With DFT-r2SCAN, we obtain for Bi₂In₉Mg in P4/mmm, #123 a lightness (L*) of 94, a color coordinate a* of 0.00, a CIE b* of 0.00 and a CIE 1976 a,b chroma of 0.00. Calculations on La₃Pt₄Sc₇ in C2/m, #12 with DFT-r2SCAN yield a lightness (L*) of 79, a color coordinate a* of -1, a CIE b* of 7 and a CIE 1976 a,b chroma of 7.